{"formula": "silver potassium rubidium fluoride (AgK2Rb2F5)", "sg": "C2/m, no. 12", "xc": "DFT (r2SCAN)", "lowest optical phonon at the zone centre (negative if imaginary) [cm⁻¹]": 52.15, "mean electronic relative permittivity": 2.205, "long-wavelength refractive index (mean over directions)": 1.485}
{"formula": "titanium nitride (Ti8N)", "sg": "P4_2/mnm, no. 136", "xc": "DFT (r2SCAN)", "lowest optical phonon at the zone centre (negative if imaginary) [cm⁻¹]": -67.94}
{"formula": "scandium zirconium nitride (Sc2ZrN3)", "sg": "Immm, no. 71", "case": "-1% uniaxial strain along [010]", "xc": "SevenNet-l3i5 (machine-learned potential)", "lowest optical phonon at the zone centre (negative if imaginary) [cm⁻¹]": 167.7}
{"formula": "zincblende MgSe", "sg": "F-43m, no. 216", "case": "+2.25% biaxial strain in the (111) plane, other dimensions held", "xc": "DFT (PBEsol)", "lowest optical phonon at the zone centre (negative if imaginary) [cm⁻¹]": 251.6}
{"formula": "ordered Ta0.5Nb0.5RhPtZn", "sg": "C222, no. 21", "xc": "SevenNet-l3i5 (machine-learned potential)", "lowest optical phonon at the zone centre (negative if imaginary) [cm⁻¹]": 51.73}
{"formula": "MoP2", "sg": "Cmc21", "xc": "DFT (r2SCAN)", "lowest optical phonon at the zone centre (negative if imaginary) [cm⁻¹]": 216.7}
{"formula": "Ga2AlBN4", "sg": "P-42m, no. 111", "xc": "hybrid DFT (HSE06)", "lowest optical phonon at the zone centre (negative if imaginary) [cm⁻¹]": 208.3}
{"formula": "lead cadmium tin sulfide (PbCdSnS3)", "sg": "P3m1, no. 156", "xc": "vdW-DF3-opt1", "lowest optical phonon at the zone centre (negative if imaginary) [cm⁻¹]": 54.91}
{"formula": "HgAl4As4S", "sg": "R3m, no. 160", "case": "on the lattice of HgGa4As4S", "xc": "DFT (r2SCAN)", "lowest optical phonon at the zone centre (negative if imaginary) [cm⁻¹]": 26.99}
{"formula": "Sn3S2Se4", "sg": "P-3m1", "case": "on the lattice of Zr3S2Se4", "xc": "r²SCAN+rVV10", "lowest optical phonon at the zone centre (negative if imaginary) [cm⁻¹]": 20.72}
{"formula": "Al2S2Se", "sg": "Imm2, no. 44", "xc": "DFT (PBEsol)", "lowest optical phonon at the zone centre (negative if imaginary) [cm⁻¹]": 51.12}
{"formula": "Mn2RuC6P6", "sg": "P-31m, no. 162", "xc": "hybrid DFT (HSE06)", "remark": "not the ground state", "lowest optical phonon at the zone centre (negative if imaginary) [cm⁻¹]": 49.48}
{"formula": "RbCa2Cl5", "sg": "Immm", "case": "at 1.5 GPa", "xc": "DFT (PBEsol)", "lowest optical phonon at the zone centre (negative if imaginary) [cm⁻¹]": 54.55, "mean electronic relative permittivity": 3.075, "long-wavelength refractive index (mean over directions)": 1.754}
{"formula": "scandium indium sulfide (Sc2In2S)", "sg": "R-3m, no. 166", "case": "-1.5% uniaxial strain along [11-20]", "xc": "DFT (r2SCAN)", "lowest optical phonon at the zone centre (negative if imaginary) [cm⁻¹]": 51.09}
{"formula": "barium tin oxide (Ba2Sn3O8)", "sg": "C2/m, no. 12", "case": "+1.5% biaxial strain in the (001) plane", "xc": "rigid-ion Morse (force field)", "lowest optical phonon at the zone centre (negative if imaginary) [cm⁻¹]": 82.47}
{"formula": "Al5P2As2Bi", "sg": "R3m", "case": "-1.5% biaxial strain in the (0001) plane, other dimensions held", "xc": "DFT (PBEsol)", "lowest optical phonon at the zone centre (negative if imaginary) [cm⁻¹]": 29.84}
{"formula": "lead selenide (PbSe2)", "sg": "I4/mcm, no. 140", "case": "+0.75% uniaxial strain along [100]", "xc": "PET-OMAD-S (machine-learned potential)", "lowest optical phonon at the zone centre (negative if imaginary) [cm⁻¹]": -53.63}
{"formula": "In2SbGaAlAs5", "sg": "Cm", "case": "+3% uniaxial strain along [001]", "xc": "SevenNet-0 (machine-learned potential)", "lowest optical phonon at the zone centre (negative if imaginary) [cm⁻¹]": 32.10}
{"formula": "PdSn2", "sg": "Fm-3m", "case": "+1.5% uniaxial strain along [001]", "xc": "DFT (r2SCAN)", "lowest optical phonon at the zone centre (negative if imaginary) [cm⁻¹]": 120.0}
{"formula": "zincblende BeSe", "case": "+2.4% biaxial strain in the (111) plane, other dimensions held", "xc": "hybrid DFT (HSE06)", "lowest optical phonon at the zone centre (negative if imaginary) [cm⁻¹]": 471.2}
{"formula": "RbVSe2", "sg": "I-4m2", "xc": "DFT (PBEsol)", "lowest optical phonon at the zone centre (negative if imaginary) [cm⁻¹]": 70.71}
{"formula": "B3AlSb3As", "sg": "Amm2", "case": "at 1.5 GPa", "xc": "DFT (r2SCAN)", "lowest optical phonon at the zone centre (negative if imaginary) [cm⁻¹]": 79.23}
{"formula": "In2Ga3P3Te3", "sg": "Pmm2, no. 25", "xc": "DFT (PBEsol)", "lowest optical phonon at the zone centre (negative if imaginary) [cm⁻¹]": 24.12}
{"formula": "ordered Cd0.25Hg0.25Zn0.5Se", "sg": "P-42m, no. 111", "xc": "DFT (r2SCAN)", "lowest optical phonon at the zone centre (negative if imaginary) [cm⁻¹]": 31.61}